Simulation summary

Q: What does r2SCAN give for the scandium ruthenium aluminum germanide Sc₃Ru₃AlGe₂ (space group No. 189)?
A: The unit-cell volume is 144.4 Å³, the number of atoms in the cell is 9 and the volume per atom is 16.04 Å³.

Q: What does PBEsol give for the chromium nickel phosphide Cr₃NiP₄ (space group No. 2) (remark: not the ground state)?
A: The conventional cell volume is 189.8 Å³ and the number of formula units Z is 2.

Q: What does revPBE+D3 give for the K-Na compound KNa (space group No. 221)?
A: The conventional cell volume (2 atoms) is 110.4 Å³ and the volume per atom is 55.18 Å³.

Q: What does r2SCAN give for the actinium beryllium tin hydride AcBeSnH (space group No. 156)?
A: The unit-cell volume is 79.56 Å³ and the number of atoms in the cell is 4.

Q: What does PET-MAD-S 1.6 (machine-learned potential) give for GaBP₂ (space group No. 115)?
A: The cell volume is 62.35 Å³, the number of atoms in the cell is 4 and the volume per atom is 15.59 Å³.

Q: What does CHGNet 0.3.0 (machine-learned potential) give for Pb₂LuSbO₆ (space group No. 123)?
A: The volume of the conventional unit cell (Z = 1) is 146.3 Å³ and the volume per atom is 14.63 Å³.

Task: estimate the HSE06 result for rhombohedral Sb (space group R-3m).
Answer: volume of the conventional unit cell (hexagonal axes, 6 atoms) 185.2 Å³

Q: What does PET-OMat-S (machine-learned potential) give for GaAl₂P₂As (space group No. 156)?
A: The unit cell volume is 130.4 Å³, the number of formula units Z is 1 and the volume per atom is 21.74 Å³.

Task: estimate the r2SCAN+U result for ZnFe6O7 (space group P-6).
Answer: unit cell volume (Z = 2) 330.4 Å³

Task: estimate the PET-OMat-S (machine-learned potential) result for the potassium silver hydride K₃AgH₄ (space group No. 44).
Answer: volume of the conventional unit cell 328.4 Å³ and number of formula units Z 2

Q: What does r2SCAN give for the Hf-Ta-W compound Hf₂Ta₄W₇ (space group No. 166)?
A: The conventional cell volume (hexagonal axes) is 698.5 Å³ and the number of formula units Z is 3.

Q: What does r2SCAN give for Au2IrO3 (space group P2)?
A: The unit cell volume is 645.6 Å³ and the number of atoms in the cell is 48.

Task: estimate the PET-OMat-S (machine-learned potential) result for InBAlAs3 (space group Imm2).
Answer: conventional cell volume (12 atoms) 262.1 Å³ and volume per atom 21.84 Å³

Q: What does MACE-MPA-0 (machine-learned potential) give for rock-salt rubidium iodide?
A: The unit cell volume (8 atoms) is 414.0 Å³.

Task: estimate the r2SCAN+rVV10 result for the Ba-Al-Bi compound Ba₃Al₂Bi₄ (space group No. 15).
Answer: unit cell volume 1360 Å³ and number of atoms in the cell 36

Task: estimate the r2SCAN+rVV10 result for the hafnium nickel arsenide HfNiAs₂ (space group No. 62).
Answer: cell volume V (Z = 4) 272.3 Å³

Task: estimate the r2SCAN+SOC result for the Ba-Zn-Ga compound BaZnGa (space group No. 194).
Answer: unit cell volume (6 atoms) 172.0 Å³ and volume per atom 28.67 Å³

Task: estimate the r2SCAN result for the calcium lanthanum niobium oxide Ca₂LaNbO₆ (space group No. 148).
Answer: volume of the unit cell (hexagonal axes, Z = 3) 433.7 Å³

Task: estimate the r2SCAN result for Ta₁₈GdLi₁₇CO₃₅ (space group No. 8).
Answer: unit cell volume (144 atoms) 1408 Å³ and volume per atom 9.780 Å³

Q: What does r2SCAN+rVV10 give for the rubidium silver vanadium selenide Rb₂AgVSe₄ (space group No. 70)?
A: The volume of the conventional unit cell (64 atoms) is 1928 Å³.

Q: What does PET-OMat-S (machine-learned potential) give for NbPt2Ta3 (space group Pmc21)?
A: The volume of the unit cell is 210.8 Å³ and the number of atoms in the cell is 12.

Q: What does HSE06+D3(BJ) give for Sn₂S₃Te (space group No. 156)?
A: The unit cell volume is 142.0 Å³, the number of formula units Z is 1 and the volume per atom is 23.66 Å³.

Q: What does PBEsol give for Cs2CrCl4 (space group I4/mmm)?
A: The unit-cell volume is 416.1 Å³ and the number of atoms in the cell is 14.

Task: estimate the MACE-MPA-0 (machine-learned potential) result for MnFePtPd (space group P4mm) (remark: not the ground state).
Answer: volume of the unit cell (Z = 1) 58.28 Å³ and volume per atom 14.57 Å³